Calculated properties

| Compound | Space group | Case | Functional | Surface electron affinity [eV] | experiment |
|---|---|---|---|---|---|
| tetragonal tin monoxide | - | sheet, 3-layer-thick film | PBEsol+D3(BJ) | 4.20 | SnO (P4/nmm): surface electron affinity 3.8 eV (printed film about 4 nm thick, UPS) |
| silica (SiO2) | I-4, no. 82 | (110) facet, thickness t = 18.8 Å | r2SCAN | 4.09 | SiO2 (amorphous): surface electron affinity 0.9 eV (300 K, approximate) |